Within DFT-r2SCAN, Au₂Co₃Ta₄ (I4/mmm) is found to have a compression modulus of 201 GPa. Within r²SCAN+rVV10, Bi₄CaMg₂Sr (I4mm) is found to have an ε2^inter(0.5 eV) of 7.4, an ε2^inter(0.75 eV) of 6.3, an ε2^inter(1 eV) of 4.0, an ε2^inter(1.25 eV) of 2.5, an ε2^inter(1.5 eV) of 2.4 and an ε2^inter(2 eV) of 4.3. BaGe6 (Cmcm) was studied in DFT-r2SCAN, where its electron-phonon coupling strength equals 0.66, its percentage of the electron-phonon coupling constant λ from the three lowest branches equals 18 %, its SC transition temperature (Tc) equals 2.6 K, its Tc (anisotropic) equals 2.8 K, its McMillan superconducting critical temperature equals 2.9 K and its Allen–Dynes Tc equals 3.0 K. Within DFT-r2SCAN, alpha-Co (P6₃/mmc) (+2% uniaxial strain along [1-100]) (remark: doubtful: the result may have an error that comes from the set-up or the analysis) is found to have a lowest zone-centre optic mode frequency (negative when imaginary) of -266.9 cm⁻¹. Within r²SCAN+rVV10, Rb₃S₆Sn₂U (C2/m) is found to have a tin 5s band centre (filled states only, valence band top at zero) of -5.07 eV, an occupation n_5p per Sn atom of 1.6, an occupation n_3p per S atom of 4.7 and a sulfur 3p band centre (filled states only, valence band top at zero) of -2.47 eV. Pm-3m NiAl(110) on P-3m1 CaMg2Sb2(0001) was studied in r²SCAN+rVV10, where its shortest interfacial contact distance equals 2.45 Å and its potential step due to the interface dipole equals 1.57 eV. Within r²SCAN and r²SCAN+rVV10, SnC2O4 (C2/c) is found to have a static k value of 9.7. Mg₃PdPt₂ (Cmmm) was studied in DFT-r2SCAN, where its ε2^inter(0.5 eV) equals 50, its ε2^inter(0.75 eV) equals 33, its ε2^inter(1 eV) equals 28, its ε2^inter(1.25 eV) equals 24, its ε2^inter(1.5 eV) equals 20 and its ε2^inter(2 eV) equals 13. Within PET-OMat-S (machine-learned potential), S₁₂Sc₆Te (R3̄) (remark: without LO-TO splitting) is found to have an ω_max(Γ) of 322 cm⁻¹. SnTe₄Y₂ (C2/m) was studied in r²SCAN+rVV10, where its me*[100] equals 0.23 m₀, its me* along b equals 0.40 m₀ and its out-of-plane (⊥ ab) electron effective mass m* equals 0.49 m₀. Within DFT-r2SCAN, LaPt (Pnma) is found to have a Drude plasma frequency of 3.58 eV, an rms band velocity at the Fermi level of 4.71 ×10⁵ m/s, a bulk resistivity × electron mean free path of 18.8 ×10⁻¹⁶ Ω m², a lowest free-carrier plasma energy of 2.99 eV, a highest plasma frequency ωp in any direction of 4.03 eV and a figure of merit ρλ along the optimal transport axis of 14.5 ×10⁻¹⁶ Ω m². Within r²SCAN with HSE06 band edges, substitutional S on the N site (SN) in N₈O₆P₆Sr₃ (P3̄) (site 6g at 0.03 0.33 0.39) (remark: further charges may be stable) is found to have a zero-phonon line for hole capture in charge state -1 of 3.61 eV, a reorganisation energy λ for hole capture by a centre of charge -1 of 1.45 eV, a mean phonon energy ħω for hole capture at q = -1 of 64 meV, a lower-bound Huang-Rhys factor for capture of a hole by the defect with charge -1 of 22.5, a classical NMP hole-capture barrier (initial charge state -1) of 0.80 eV and a vertical emission energy for radiative hole capture by the -1 state of 2.16 eV. Within r²SCAN+U, TlCrP2O7 (P21/c) is found to have a rigidity modulus of 48 GPa and an E of 116 GPa. CaCsF₆Tl (Imma) was studied in DFT-r2SCAN, where its principal component of the electric field gradient at the cesium site equals -3.99 ×10²¹ V/m², its asymmetry parameter η of the Cs EFG tensor equals 0.64, its absolute value of the nuclear quadrupole coupling constant of cesium equals 0.331 MHz, its highest nuclear quadrupole resonance frequency of cesium equals 0.068 MHz, its principal component of the electric field gradient at the thallium site equals 12.8 ×10²¹ V/m² and its asymmetry parameter η of the Tl EFG tensor equals 0.76. Mg₃₀MnO₃₂V (P4/mmm) was studied in r²SCAN+U, where its Pugh's ratio B/G equals 1.28, its speed of longitudinal sound waves equals 9.58 km s⁻¹, its shear wave velocity equals 5.93 km s⁻¹, its mean sound speed equals 6.54 km s⁻¹, its Debye temperature θD equals 923 K and its minimum phonon thermal conductivity equals 2.7 W m-1 K-1. C12H11ClN2O8 (C2/c) was studied in r²SCAN+rVV10, where its mean Bader charge on carbon atoms equals 0.48 e, its mean Bader charge on hydrogen atoms equals 0.27 e, its mean Bader charge on oxygen atoms equals -1.16 e, its mean Bader charge on nitrogen atoms equals -1.37 e and its mean Bader charge on chlorine atoms equals 3.31 e.